Simulation summary

- Au2Bi4Sr (Cmmm): r²SCAN+rVV10 E above hull 84 meV per atom, atomization energy per atom 3.10 eV/atom, electronic density of states at the Fermi level N(EF) 0.37 per eV per atom, bare linear specific-heat coefficient γb 6.16 mJ/(mol K²), mass per unit volume 10.81 g/cm^3, formation energy with SOC -0.277 eV/atom
- CoHf2In (P4/mmm): PBEsol+DMFT coefficient of the T-linear term in the electronic heat capacity 13.308 mJ/(mol K²)
- Ge2Pd8Si (C2/m): r2SCAN E above hull 27 meV per atom, atomization energy per atom 4.61 eV/atom, electronic density of states at the Fermi level N(EF) 0.33 per eV per atom, bare linear specific-heat coefficient γb 8.7 mJ/(mol K²), mass per unit volume 10.4 g/cm^3
- AgSe4Sn2 (Fd-3m): r²SCAN+rVV10 E above hull 52 meV per atom, atomization energy per atom 3.33 eV/atom, electronic density of states at the Fermi level N(EF) 0.44 per eV per atom, bare linear specific-heat coefficient γb 7.28 mJ/(mol K²), mass per unit volume 5.97 g/cm^3, formation energy with SOC -0.336 eV/atom
- GeAs2-type silicon diphosphide (SiP2): r²SCAN+rVV10 phonon entropy Sph(50 K) 3.9 J/(mol K), phonon entropy Sph(100 K) 14.7 J/(mol K), phonon entropy Sph(200 K) 40.2 J/(mol K), phonon entropy Sph(298 K) 62.1 J/(mol K), phonon entropy Sph(600 K) 108.9 J/(mol K), phonon entropy Sph(1000 K) 145.8 J/(mol K)
- AuLaO3 (Pbcm): r2SCAN phonon entropy Sph(50 K) 11.0 J/(mol K), phonon entropy Sph(100 K) 36.0 J/(mol K), phonon entropy Sph(200 K) 82.0 J/(mol K), phonon entropy Sph(298 K) 119.0 J/(mol K), phonon entropy Sph(600 K) 196.5 J/(mol K), phonon entropy Sph(1000 K) 257.5 J/(mol K)
- Cd2CuGaSe4 (I-42m): r²SCAN, harmonic edge wavenumber ratio ν_high/ν_low for the first gap in the r2SCAN lattice vibration spectrum (1 in the absence of a gap) 1.07, E_ZPE (r2SCAN) 25.4 meV per atom, vibrational entropy S_vib at 298 K (r2SCAN) 319.2 J/(mol K)
- N3YZr2 (P-3m1), element: N: a learned potential, harmonic, on a structure that the potential relaxed and DFT didn't ω_upper/ω_lower of the lowest phonon gap (MLIP, 1 if none) 1.58, zero-point energy from a machine-learned potential 63.2 meV per atom, MLIP vibrational entropy S_vib at 298 K 110.4 J/(mol K), centroid of the N partial VDOS from a machine-learned force field (MLFF) 478 1/cm, MLIP-predicted per-axis RMS thermal displacement of N atoms at 298 K 0.061 Å
- Ga3NiV12 (Pmmm): r2SCAN E above hull 34 meV per atom, atomization energy per atom 4.54 eV/atom, electronic density of states at the Fermi level N(EF) 1.08 per eV per atom, bare linear specific-heat coefficient γb 40.8 mJ/(mol K²), mass per unit volume 6.87 g/cm^3
- Cu3In4N5Sr8 (Immm): r2SCAN E above hull 0.0 meV per atom, atomization energy per atom 3.61 eV/atom, electronic density of states at the Fermi level N(EF) 0.15 per eV per atom, bare linear specific-heat coefficient γb 7.0 mJ/(mol K²), mass per unit volume 5.26 g/cm^3; vs measured: density 5.26 g/cm³ (orthorhombic, single crystal, calculated from X-ray cell)
- Sn2Y (Cmcm): r2SCAN phonon entropy Sph(50 K) 19.2 J/(mol K), phonon entropy Sph(100 K) 53.1 J/(mol K), phonon entropy Sph(200 K) 99.0 J/(mol K), phonon entropy Sph(298 K) 127.5 J/(mol K), phonon entropy Sph(600 K) 179.1 J/(mol K), phonon entropy Sph(1000 K) 217.2 J/(mol K)
- AgBaMgSr (Amm2): r2SCAN E above hull 51 meV per atom, atomization energy per atom 2.23 eV/atom, electronic density of states at the Fermi level N(EF) 0.70 per eV per atom, bare linear specific-heat coefficient γb 6.56 mJ/(mol K²), mass per unit volume 3.86 g/cm^3